Computed values

According to r²SCAN+rVV10 shifted to the HSE06 gap, ZnCaRbBr5 [C2/c, No. 15] has a direct absorption onset at α = 1 μm⁻¹ of 5.16 eV, a calculated E_onset − Eg of 0.07 eV, a direct absorption onset at α = 10 μm⁻¹ of 5.79 eV, an α_dir(589 nm) of 0.00 per μm and an ideal solar conversion efficiency of a 0.5 micron thick PV cell without phonon-assisted absorption of 0.0 %.